Calculated properties

formula  space group  functional  result
Eu₂Tl₃In  P3m1, trigonal  DFT-r2SCAN  DOS at EF with SOC 0.25 per eV per atom
Nd₂Ir₃Ge₅  Ibam, orthorhombic  DFT-r2SCAN  DOS at EF with SOC 0.31 per eV per atom
BaGaBi₃  Pmn2₁, orthorhombic  r²SCAN+rVV10  DOS at EF with SOC 0.53 per eV per atom
CaHfPt₂  P4/mmm, tetragonal  DFT-r2SCAN  DOS at EF with SOC 0.53 per eV per atom; cohesive energy including spin-orbit coupling 5.66 eV atom⁻¹
Sc₂Au₈Zn  Immm, orthorhombic  DFT-r2SCAN  DOS at EF with SOC 0.35 per eV per atom
BaPt3Cu2  P6/mmm  DFT-r2SCAN  DOS at EF with SOC 0.43 per eV per atom
PuTiI₄  C2/m, monoclinic  r²SCAN+U+rVV10  DOS at EF with SOC 0.69 per eV per atom
SrPd₂Au  R3̄m, rhombohedral  DFT-r2SCAN  DOS at EF with SOC 0.30 per eV per atom
PtV2Se6  C2/m  r²SCAN+rVV10  DOS at EF with SOC 0.21 per eV per atom
AuAl  Pnma, orthorhombic  DFT-r2SCAN  DOS at EF with SOC 0.24 per eV per atom
Ba₄LuRe₂O₁₂  R3̄m, rhombohedral  DFT-r2SCAN  DOS at EF with SOC 0.34 per eV per atom
BaMgPdAu  R3m, rhombohedral  DFT-r2SCAN  DOS at EF with SOC 0.30 per eV per atom
Sc2Pt2Ag  P4/mbm  DFT-r2SCAN  DOS at EF with SOC 0.67 per eV per atom
Mn2PaO6  I4/mmm  r²SCAN+U  DOS at EF with SOC 0.15 per eV per atom
RhPtCu  P3m1, trigonal  DFT-r2SCAN  DOS at EF with SOC 0.94 per eV per atom; cohesive energy including spin-orbit coupling 4.81 eV atom⁻¹
Ba₃Au₂Zn₂  Immm, orthorhombic  DFT-r2SCAN  DOS at EF with SOC 0.71 per eV per atom
HfZrIn₂  P4/mmm, tetragonal  DFT-r2SCAN  DOS at EF with SOC 0.56 per eV per atom
ScHfRuAl  P4mm, tetragonal  DFT-r2SCAN  DOS at EF with SOC 0.34 per eV per atom; cohesive energy including spin-orbit coupling 5.55 eV atom⁻¹
HfFe₄P₂  P4₂/mnm, tetragonal  DFT-r2SCAN  DOS at EF with SOC 0.57 per eV per atom; cohesive energy including spin-orbit coupling 5.03 eV atom⁻¹
Ba₂PdPt₄Sn₃  P4̄m2, tetragonal  DFT-r2SCAN  DOS at EF with SOC 0.54 per eV per atom
Ni2RhSb  C2/m  DFT-r2SCAN  DOS at EF with SOC 0.77 per eV per atom
Y₂Sc₃Sn₄  P2₁/c, monoclinic  DFT-r2SCAN  DOS at EF with SOC 0.48 per eV per atom
La₄IrCu₃  Pmm2, orthorhombic  DFT-r2SCAN  DOS at EF with SOC 0.80 per eV per atom; cohesive energy including spin-orbit coupling 4.51 eV atom⁻¹
TlCu₂S₂  I4/mmm, tetragonal  DFT-r2SCAN  DOS at EF with SOC 0.52 per eV per atom
Sr₄SnSi₃  Pmm2, orthorhombic  DFT-r2SCAN  DOS at EF with SOC 0.32 per eV per atom
Ca₃LaIr₂  C2/m, monoclinic  DFT-r2SCAN  DOS at EF with SOC 0.54 per eV per atom; cohesive energy including spin-orbit coupling 4.24 eV atom⁻¹
Cu3Te2  P4mm  DFT-r2SCAN  DOS at EF with SOC 0.33 per eV per atom
Ba₂IrIn₆  P3̄m1, trigonal  DFT-r2SCAN  DOS at EF with SOC 0.51 per eV per atom
BaRh₂Sn  P6₃/mmc, hexagonal  DFT-r2SCAN  DOS at EF with SOC 0.66 per eV per atom
Sc₂HfZrP₄  P2/m, monoclinic  DFT-r2SCAN  DOS at EF with SOC 0.37 per eV per atom; cohesive energy including spin-orbit coupling 5.75 eV atom⁻¹
NbCrIr₂  P4/mmm, tetragonal  DFT-r2SCAN  DOS at EF with SOC 0.42 per eV per atom; cohesive energy including spin-orbit coupling 6.12 eV atom⁻¹
Ni₂AuIn₂  P4/mbm, tetragonal  DFT-r2SCAN  DOS at EF with SOC 0.52 per eV per atom